DFT results

La6As2PSb3 (C2/m, no. 12) was studied in GAM, where its volume of the conventional unit cell equals 798.1 Å³, its number of formula units Z equals 2 and its volume per atom equals 33.26 Å³.
Within r2SCAN meta-GGA, Sr2EuGa6 (P6/mmm, no. 191) is found to have a volume of the unit cell of 225.8 Å³ and a number of atoms in the cell of 9.
Within PET-OMat-S (machine-learned potential), Nb3AlC2 (P63/mmc, no. 194) is found to have a unit cell volume (12 atoms) of 164.5 Å³.
Within r2SCAN+D3(BJ)-ATM, Zr3TaV4Ge4 (I4mm, no. 107) is found to have a volume of the conventional unit cell (24 atoms) of 389.0 Å³.
Within PET-OMAD-S (machine-learned potential), In4AlAs5 (R3m, no. 160) is found to have a unit cell volume (hexagonal axes) of 814.5 Å³ and a number of formula units Z of 3.
Sc5Al2P7 (C2/m, no. 12) was studied in DFT (PBEsol), where its cell volume V equals 493.8 Å³ and its number of formula units Z equals 2.
Within r2SCAN meta-GGA, YAlGeO5 (Pbam, no. 55) is found to have a unit cell volume (32 atoms) of 339.1 Å³.
Within PET-OMat-S (machine-learned potential), Ta2W4CN5 (P3m1, no. 156) is found to have a conventional cell volume of 126.4 Å³ and a number of atoms in the cell of 12.
BaCuAl2 (R3m, no. 160) was studied in r2SCAN meta-GGA, where its unit cell volume (hexagonal axes, 12 atoms) equals 299.2 Å³.
Within PBE+U, SrSb2V2O9 (Aea2) is found to have a unit cell volume of 834.4 Å³ and a number of formula units Z of 4.
Within r2SCAN meta-GGA, Li4Pa3PuSe8 (R-3m) is found to have a cell volume (hexagonal axes, 48 atoms) of 1131 Å³.
Within r2SCAN meta-GGA, Mo4V2C3 (P31m, no. 157) is found to have a volume of the conventional unit cell (9 atoms) of 107.4 Å³.
Within r2SCAN meta-GGA, NaRu5Zn2Al2As (P4/nmm) is found to have a unit-cell volume (22 atoms) of 329.8 Å³.
Within r2SCAN meta-GGA, Ti5Sn3O (P63/mcm, no. 193) is found to have a unit cell volume (18 atoms) of 299.7 Å³ and a volume per atom of 16.65 Å³.
Within DFT (PBEsol), MoZrN2 (P-6m2, no. 187) is found to have a volume of the unit cell (Z = 1) of 42.63 Å³.
K3LiGe4 (Pnma) was studied in HSE06 hybrid DFT, where its unit-cell volume (32 atoms) equals 1005 Å³.
Within Stillinger-Weber (force field), Hg3Zn2CdS3Se3 (P31m, no. 157) is found to have a cell volume V of 297.0 Å³ and a number of formula units Z of 1.
Within r2SCAN meta-GGA, IrPdGe2 (P21/m, no. 11) is found to have a volume of the conventional unit cell (8 atoms) of 127.2 Å³.
Sr3IrN3 (P63/m, no. 176) was studied in r2SCAN meta-GGA, where its unit cell volume equals 271.5 Å³ and its number of formula units Z equals 2.
In2GaPSb2 (Imm2, no. 44) was studied in PET-OMat-S (machine-learned potential), where its cell volume (Z = 2) equals 367.9 Å³ and its volume per atom equals 30.66 Å³.
GaAl2P3 (Imm2, no. 44) was studied in PET-OMAD-S (machine-learned potential), where its unit cell volume (12 atoms) equals 244.2 Å³.
ZrRhZn (Cmcm, no. 63) was studied in r2SCAN meta-GGA, where its unit cell volume equals 201.5 Å³, its number of formula units Z equals 4 and its volume per atom equals 16.79 Å³.
In4GaSb5 (I-4, no. 82) was studied in PET-OMat-S (machine-learned potential), where its volume of the unit cell equals 703.1 Å³ and its number of formula units Z equals 2.
CaAu2AgAl2 (P-3m1, no. 164) was studied in DFT (PBEsol), where its conventional cell volume (Z = 1) equals 114.3 Å³ and its volume per atom equals 19.06 Å³.
GaAl3As4 (P-43m, no. 215) was studied in r2SCAN+rVV10, where its volume of the conventional unit cell equals 181.4 Å³, its number of formula units Z equals 1 and its volume per atom equals 22.68 Å³.
Within GFN1-xTB (tight binding), Ag7Cu (P4/mmm, no. 123) is found to have a unit cell volume of 146.1 Å³ and a number of formula units Z of 1.
Within DFT (PBEsol), V2SeS (Imm2, no. 44) is found to have a unit-cell volume (8 atoms) of 111.1 Å³.
CsAlC2S6 (R-3, no. 148) was studied in DFT (PBEsol), where its unit cell volume (hexagonal axes) equals 710.9 Å³ and its number of atoms in the cell equals 30.
Within r2SCAN meta-GGA, Ta3Ir3ZnSb2 (Imm2, no. 44) is found to have a cell volume (18 atoms) of 345.2 Å³.
Zr2P2Te (Immm) was studied in PET-OMat-S (machine-learned potential), where its conventional cell volume equals 253.1 Å³, its number of formula units Z equals 2 and its volume per atom equals 25.31 Å³.
ScMn4Al8 (I4/mmm) was studied in r2SCAN meta-GGA, where its volume of the conventional unit cell equals 389.5 Å³ and its number of formula units Z equals 2.
Within PET-MAD-S 1.6 (machine-learned potential), YIn3N4 (Pmmm, no. 47) is found to have a cell volume of 104.8 Å³ and a number of formula units Z of 1.